First-principles data

Formula, Symmetry, Method, Result
tetragonal VMoIr2, P4/mmm, r²SCAN, total DOS at the Fermi energy calculated with SOC 0.82 per eV per atom
monoclinic rubidium ferrite, P21, r2SCAN+U, shear modulus μ 19 GPa; Young's modulus E 49 GPa